1. Ni-Pt-Ga compound Ni3Pt2Ga8 (Cmmm, no. 65): DFT (r2SCAN) energy above the ground-state hull 63 meV/atom, cohesive energy 4.15 eV per atom, electronic density of states at the Fermi level N(EF) 0.37 per eV per atom, unrenormalised electronic heat capacity coefficient 11.2 mJ/(mol K²), density ρ 9.51 g/cm^3, ΔEf with SOC -0.448 eV per atom
2. U2O2Se (P-3m1, no. 164): DFT (r2SCAN) energy above the ground-state hull 0.0 meV/atom, cohesive energy 6.71 eV per atom, electronic density of states at the Fermi level N(EF) 0.04 per eV per atom, unrenormalised electronic heat capacity coefficient 0.45 mJ/(mol K²), density ρ 10.35 g/cm^3, ΔEf with SOC -2.863 eV per atom
3. calcium yttrium gold selenide (CaYAuSe3) (P21/m, no. 11): DFT (r2SCAN) energy above the ground-state hull 67 meV/atom, cohesive energy 4.51 eV per atom, electronic density of states at the Fermi level N(EF) 0.009 per eV per atom, unrenormalised electronic heat capacity coefficient 0.12 mJ/(mol K²), density ρ 6.32 g/cm^3, ΔEf with SOC -1.643 eV per atom
4. Sr-Ni-Ir-Sn compound Sr2Ni3IrSn4 (P-4m2, no. 115): DFT (r2SCAN) energy above the ground-state hull 31 meV/atom, cohesive energy 4.20 eV per atom, electronic density of states at the Fermi level N(EF) 0.46 per eV per atom, unrenormalised electronic heat capacity coefficient 10.9 mJ/(mol K²), density ρ 8.04 g/cm^3, ΔEf with SOC -0.421 eV per atom
5. yttrium rhodium phosphide (Y2Rh12P7) (P-3, no. 147): DFT (r2SCAN) energy above the ground-state hull 19 meV/atom, cohesive energy 5.65 eV per atom, electronic density of states at the Fermi level N(EF) 0.63 per eV per atom, unrenormalised electronic heat capacity coefficient 31.1 mJ/(mol K²), density ρ 8.94 g/cm^3
6. Sr-Ni-Cu-Sn compound Sr2NiCuSn4 (Amm2, no. 38): DFT (r2SCAN) energy above the ground-state hull 0.0 meV/atom, cohesive energy 3.64 eV per atom, electronic density of states at the Fermi level N(EF) 0.39 per eV per atom, unrenormalised electronic heat capacity coefficient 7.28 mJ/(mol K²), density ρ 6.45 g/cm^3, ΔEf with SOC -0.494 eV per atom
7. Ru-Pd-Pt compound RuPdPt6 (P4/mmm, no. 123): DFT (r2SCAN) energy above the ground-state hull 7 meV/atom, cohesive energy 5.58 eV per atom, electronic density of states at the Fermi level N(EF) 1.40 per eV per atom, unrenormalised electronic heat capacity coefficient 26.48 mJ/(mol K²), density ρ 18.95 g/cm^3, ΔEf with SOC -0.016 eV per atom
8. La5AuGe3 (P-62m): DFT (r2SCAN) energy above the ground-state hull 119 meV/atom, cohesive energy 4.70 eV per atom, electronic density of states at the Fermi level N(EF) 0.49 per eV per atom, unrenormalised electronic heat capacity coefficient 10.35 mJ/(mol K²), density ρ 7.19 g/cm^3, ΔEf with SOC -0.837 eV per atom
9. Ba-Cu-Zn compound BaCuZn (P-6m2, no. 187): DFT (r2SCAN) energy above the ground-state hull 56 meV/atom, cohesive energy 2.56 eV per atom, electronic density of states at the Fermi level N(EF) 0.64 per eV per atom, unrenormalised electronic heat capacity coefficient 4.53 mJ/(mol K²), density ρ 5.59 g/cm^3
10. platinum selenide (Pt5Se4) (P21/c, no. 14): DFT (r2SCAN) energy above the ground-state hull 0.0 meV/atom, cohesive energy 4.65 eV per atom, electronic density of states at the Fermi level N(EF) 0.31 per eV per atom, unrenormalised electronic heat capacity coefficient 6.66 mJ/(mol K²), density ρ 12.69 g/cm^3, ΔEf with SOC -0.349 eV per atom [expt.: density = 12.98 g/cm³ (X-ray density, X-ray diffraction), formation enthalpy = -63.4 kcal/mol (298 K)]
11. Mg-Cu-Au compound MgCuAu2 (P4/mmm, no. 123): DFT (r2SCAN) energy above the ground-state hull 27 meV/atom, cohesive energy 3.44 eV per atom, electronic density of states at the Fermi level N(EF) 0.29 per eV per atom, unrenormalised electronic heat capacity coefficient 2.76 mJ/(mol K²), density ρ 12.67 g/cm^3, ΔEf with SOC -0.342 eV per atom
12. yttrium platinum zinc silicide (Y2Pt3ZnSi4) (P-4m2, no. 115): DFT (r2SCAN) energy above the ground-state hull 0.0 meV/atom, cohesive energy 5.58 eV per atom, electronic density of states at the Fermi level N(EF) 0.27 per eV per atom, unrenormalised electronic heat capacity coefficient 6.4 mJ/(mol K²), density ρ 9.13 g/cm^3, ΔEf with SOC -1.036 eV per atom
13. NiMnTaO6 (P42nm): r2SCAN+U energy above the ground-state hull 92 meV/atom, electronic density of states at the Fermi level N(EF) 0.05 per eV per atom, unrenormalised electronic heat capacity coefficient 0.99 mJ/(mol K²), density ρ 7.05 g/cm^3, ΔEf with SOC -2.070 eV per atom
14. Co-Ni compound CoNi3 (Imm2, no. 44): DFT (r2SCAN) energy above the ground-state hull 39 meV/atom, cohesive energy 4.65 eV per atom, electronic density of states at the Fermi level N(EF) 1.06 per eV per atom, unrenormalised electronic heat capacity coefficient 10.00 mJ/(mol K²), density ρ 9.23 g/cm^3
15. Sr2MgIr4Ge3 (P-4m2): DFT (r2SCAN) energy above the ground-state hull 11 meV/atom, cohesive energy 5.18 eV per atom, electronic density of states at the Fermi level N(EF) 0.35 per eV per atom, unrenormalised electronic heat capacity coefficient 8.2 mJ/(mol K²), density ρ 10.39 g/cm^3, ΔEf with SOC -0.613 eV per atom
16. Sc-Ti-Al compound ScTi2Al3 (Imma, no. 74): DFT (r2SCAN) energy above the ground-state hull 25 meV/atom, cohesive energy 4.46 eV per atom, electronic density of states at the Fermi level N(EF) 0.58 per eV per atom, unrenormalised electronic heat capacity coefficient 8.22 mJ/(mol K²), density ρ 3.57 g/cm^3
17. Sc-Rh-Zn compound Sc3RhZn2 (Cmmm, no. 65): DFT (r2SCAN) energy above the ground-state hull 11 meV/atom, cohesive energy 4.03 eV per atom, electronic density of states at the Fermi level N(EF) 0.58 per eV per atom, unrenormalised electronic heat capacity coefficient 8.28 mJ/(mol K²), density ρ 5.73 g/cm^3
18. hafnium copper germanide (Hf2CuGe4) (Cmcm, no. 63): DFT (r2SCAN) energy above the ground-state hull 0.0 meV/atom, cohesive energy 5.04 eV per atom, electronic density of states at the Fermi level N(EF) 0.26 per eV per atom, unrenormalised electronic heat capacity coefficient 4.27 mJ/(mol K²), density ρ 10.03 g/cm^3, ΔEf with SOC -0.448 eV per atom
19. rubidium neptunium iridium oxide (Rb2NpIr3O12) (R-3m, no. 166): DFT (r2SCAN) energy above the ground-state hull 22 meV/atom, cohesive energy 4.93 eV per atom, electronic density of states at the Fermi level N(EF) 0.26 per eV per atom, unrenormalised electronic heat capacity coefficient 11.2 mJ/(mol K²), density ρ 7.16 g/cm^3, ΔEf with SOC -1.564 eV per atom
20. rhodium copper antimonide (Rh2CuSb) (Fm-3m, no. 225): DFT (r2SCAN) energy above the ground-state hull 22 meV/atom, cohesive energy 4.62 eV per atom, electronic density of states at the Fermi level N(EF) 0.67 per eV per atom, unrenormalised electronic heat capacity coefficient 6.28 mJ/(mol K²), density ρ 11.1 g/cm^3, ΔEf with SOC -0.288 eV per atom
21. Y-Co-Ga compound Y5Co5Ga (Cmcm, no. 63): DFT (r2SCAN) energy above the ground-state hull 51 meV/atom, cohesive energy 4.47 eV per atom, electronic density of states at the Fermi level N(EF) 0.61 per eV per atom, unrenormalised electronic heat capacity coefficient 15.7 mJ/(mol K²), density ρ 6.16 g/cm^3
22. Sc2Cr4Si5 (Ibam): DFT (r2SCAN) energy above the ground-state hull 3 meV/atom, cohesive energy 4.60 eV per atom, electronic density of states at the Fermi level N(EF) 0.51 per eV per atom, unrenormalised electronic heat capacity coefficient 13.2 mJ/(mol K²), density ρ 4.81 g/cm^3
23. sodium titanium vanadium telluride (NaTiVTe4) (P1, no. 1): r2SCAN+rVV10 energy above the ground-state hull 25 meV/atom, cohesive energy 3.77 eV per atom, electronic density of states at the Fermi level N(EF) 0.33 per eV per atom, unrenormalised electronic heat capacity coefficient 5.46 mJ/(mol K²), density ρ 5.26 g/cm^3, ΔEf with SOC -0.770 eV per atom
24. La6BiSe3S2 (C2/m, no. 12): r2SCAN+rVV10 energy above the ground-state hull 48 meV/atom, cohesive energy 5.65 eV per atom, electronic density of states at the Fermi level N(EF) 0.55 per eV per atom, unrenormalised electronic heat capacity coefficient 15.5 mJ/(mol K²), density ρ 6.52 g/cm^3, ΔEf with SOC -2.129 eV per atom
25. ruthenium aluminum germanide (Ru5Al4Ge) (P4/mmm, no. 123): DFT (r2SCAN) energy above the ground-state hull 21 meV/atom, cohesive energy 5.60 eV per atom, electronic density of states at the Fermi level N(EF) 0.68 per eV per atom, unrenormalised electronic heat capacity coefficient 16.0 mJ/(mol K²), density ρ 8.57 g/cm^3
26. Hf4Ni3Ir (Pm): DFT (r2SCAN) energy above the ground-state hull 14 meV/atom, cohesive energy 6.44 eV per atom, electronic density of states at the Fermi level N(EF) 0.63 per eV per atom, unrenormalised electronic heat capacity coefficient 11.92 mJ/(mol K²), density ρ 13.51 g/cm^3, ΔEf with SOC -0.634 eV per atom
27. CaAlGe2 (P-3m1): DFT (r2SCAN) energy above the ground-state hull 14 meV/atom, cohesive energy 3.86 eV per atom, electronic density of states at the Fermi level N(EF) 0.07 per eV per atom, unrenormalised electronic heat capacity coefficient 0.68 mJ/(mol K²), density ρ 4.00 g/cm^3
28. Ca2InGa3Al4 (P-4m2): DFT (r2SCAN) energy above the ground-state hull 73 meV/atom, cohesive energy 3.27 eV per atom, electronic density of states at the Fermi level N(EF) 0.25 per eV per atom, unrenormalised electronic heat capacity coefficient 6.0 mJ/(mol K²), density ρ 4.04 g/cm^3
29. Ca3Ag2Al7 (R-3m): DFT (r2SCAN) energy above the ground-state hull 0.0 meV/atom, cohesive energy 3.43 eV per atom, electronic density of states at the Fermi level N(EF) 0.38 per eV per atom, unrenormalised electronic heat capacity coefficient 10.8 mJ/(mol K²), density ρ 3.60 g/cm^3
30. Ta-Nb-Pt compound Ta4Nb3Pt (P4/mmm, no. 123): DFT (r2SCAN) energy above the ground-state hull 6 meV/atom, cohesive energy 7.35 eV per atom, electronic density of states at the Fermi level N(EF) 0.62 per eV per atom, unrenormalised electronic heat capacity coefficient 11.68 mJ/(mol K²), density ρ 14.17 g/cm^3, ΔEf with SOC -0.256 eV per atom
31. Hf2AsS2 (R-3m, no. 166): r2SCAN+rVV10 energy above the ground-state hull 54 meV/atom, cohesive energy 6.02 eV per atom, electronic density of states at the Fermi level N(EF) 0.32 per eV per atom, unrenormalised electronic heat capacity coefficient 3.70 mJ/(mol K²), density ρ 7.75 g/cm^3, ΔEf with SOC -1.496 eV per atom
32. Y-Pd-Cd compound Y10PdCd3 (P63/mmc, no. 194): DFT (r2SCAN) energy above the ground-state hull 0.0 meV/atom, cohesive energy 3.79 eV per atom, electronic density of states at the Fermi level N(EF) 0.53 per eV per atom, unrenormalised electronic heat capacity coefficient 17.4 mJ/(mol K²), density ρ 5.49 g/cm^3